Simulation summary

GaVO3 (P63/mmc) was studied in r2SCAN+U, where its electron effective mass m* equals 2.40 m0.

monolayer SnS on ZrSiS was studied in r2SCAN+rVV10 with HSE06 band edges (remark: this method failed a lab check: a barrier's change between two contacts, against spectra), where its n-type SBH equals 1.608 eV and its p-type SBH equals 0.529 eV.

Within GGA-PBEsol, YTaO<sub>4</sub> (#36) is found to have an electron effective mass m* of 1.64 m0.

ZrOS (#198) (at 600 K) was studied in r²SCAN, where its 50% quantile of the κ<sub>L</sub>-weighted phonon frequency distribution equals 80 cm-1 and its 90% quantile of the κ<sub>L</sub>-weighted phonon frequency distribution equals 204 cm-1.

HfTiCN (#160) was studied in r²SCAN, where its reflectance (λ = 450 nm) equals 30 %, its reflectance (λ = 550 nm) equals 22 %, its reflectance (λ = 633 nm) equals 26 % and its reflectance (λ = 650 nm) equals 29 %.

Within r2SCAN+rVV10, Rb<sub>2</sub>CrNpSe<sub>4</sub> (#10) is found to have a calculated E<sub>g</sub> of 0.00 eV.

Within r2SCAN+U, CaGe<sub>2</sub>VO<sub>6</sub> (#15) is found to have an electron effective mass along a direction 15° from [001] of 0.43 m0, an electron effective mass along [010] of 0.48 m0 and a conduction-band effective mass 15° off the bc-plane normal of 0.52 m0.

CsGaSiO<sub>4</sub> (#173) was studied in r²SCAN, where its ab-plane hole mass equals 25 m0 and its hole effective mass along c equals 2.4 m0.

A pair made of aluminum at the gallium position and nitrogen at the oxygen position (Al<sub>Ga</sub>–N<sub>O</sub>) in monoclinic Ga<sub>2</sub>O<sub>3</sub> was studied in PBE0 (remark: Al_Ga–N_O(+4) has rearranged away from the named sites; Al_Ga–N_O(+3) has rearranged away from the named sites; the host may rearrange around Al_Ga–N_O(+4)), where its E(3+/4+) - E<sub>VBM</sub> equals 1.39 eV.

TaCu<sub>3</sub>Po<sub>4</sub> (#215) was studied in r2SCAN+rVV10, where its per-atom electron population of the occupied Ta(5d) states equals 4.1, its Ta 5d-band center vs. VBM (occupied states) equals -2.40 eV, its per-atom electron population of the occupied Cu(3d) states equals 9.7, its Cu 3d-band center vs. VBM (occupied states) equals -2.62 eV, its per-atom electron population of the occupied Po(6p) states equals 4.4 and its Po 6p-band center vs. VBM (occupied states) equals -2.95 eV.

Within r2SCAN+rVV10 with HSE06 band edges, a native zinc interstitial (Zn<sub>i</sub>) in Zn<sub>3</sub>BeTe<sub>4</sub> (#215) (in the growth that favours it most) (remark: further charges may be stable) is found to have a formation energy (charge -4, Fermi level at VBM) of 13.97 eV.

HfTiPt2 (Amm2) was studied in r²SCAN, where its plasma energy ħω_p equals 3.49 eV, its Fermi-surface rms average of v<sub>F</sub> equals 4.48 ×10⁵ m/s, its resistivity–mean free path product (ρλ) equals 19.1 ×10⁻¹⁶ Ω m², its lowest plasma frequency ω<sub>p</sub> equals 2.73 eV, its plasma frequency along the direction where it is highest equals 4.38 eV and its ρλ product along the best axis equals 12.6 ×10⁻¹⁶ Ω m².

S (#15) (at 1.5 GPa) was studied in rev-vdW-DF2, where its calculated minimum vertical band gap equals 1.104 eV.

CsLiZnF<sub>6</sub> (#149) (on the lattice of CsLiHgF6) was studied in DFT-LDA, where its lowest zone-centre optic mode frequency (negative when imaginary) equals 53.06 cm-1.

The (10-1) facet of MnTe<sub>2</sub>S<sub>6</sub> (#12) (top layer a half layer of S, then a half layer of Te, a half layer of S, a half layer of Mn, a half layer of S, a half layer of Te, a half layer of S and S, from the bulk band edges) was studied in r2SCAN+rVV10, where its E<sub>vac</sub> − E<sub>VBM</sub> equals 5.25 eV.

KTP-type TlTiO(PO<sub>4</sub>) was studied in r²SCAN, where its distance to the convex hull equals 0.0 meV per atom, its energy of cohesion equals 5.61 eV/atom, its mass per unit volume equals 5.42 g cm⁻³ and its formation energy E<sub>f</sub> calculated with spin–orbit coupling (SOC) equals -2.543 eV/atom. As measured, it has a density of 5.41 g/cm³ (single crystal).

Within r²SCAN, Ca5AuGa2 (I4/mcm) is found to have an average Bader charge of Ca of 1.27 e, an average Bader charge of Au of -2.56 e and an average Bader charge of Ga of -1.89 e.

AlAs(110) with a HfB<sub>2</sub>(10-11) overlayer was studied in r2SCAN+rVV10 with HSE06 band edges (remark: this method failed a lab check: a barrier's change between two metals on one substrate), where its n-type SBH equals 0.71 eV and its p-type SBH equals 1.27 eV.

Within GGA-PBEsol, substitutional copper (Cu<sub>Au</sub>) (site 2 of 2) in Au (#12) (1 in 27) is found to have a substitution energy E<sub>sub</sub> of 0.00 eV.

monolayer SnSb<sub>2</sub>Te<sub>4</sub> stacked on monolayer phosphorene was studied in HSE06 with r2SCAN's spin-orbit shift, where its calculated band gap E<sub>g</sub> of phosphorene equals 1.55 eV and its calculated band gap E<sub>g</sub> of SnSb<sub>2</sub>Te<sub>4</sub> equals 0.585 eV.

Within GGA-PBEsol, the (100) facet of Sn<sub>2</sub>Ge<sub>3</sub>C (#44) (9.7 Å film) is found to have a density of states N(E) averaged over approximately E<sub>F</sub> ± 0.2 eV of 0.269 states/eV per atom.

Within r²SCAN, In<sub>6</sub>SnBi (#123) is found to have an interband imaginary permittivity ε″ at 3 eV of 8.2 and an interband imaginary permittivity ε″ at 5 eV of 1.6.

vacancy-ordered double perovskite Cs<sub>2</sub>SnBr<sub>6</sub> (#225) was studied in G₀W₀@r2SCAN, before the exciton, where its calculated G₀W₀ quasiparticle gap (excitonic effects neglected) equals 3.59 eV.

The (001) surface of La2Ni5B4 (C2/m) (ending in half a plane of Ni over La) was studied in r²SCAN, where its mean in-plane tensile surface stress equals 2.0 N/m.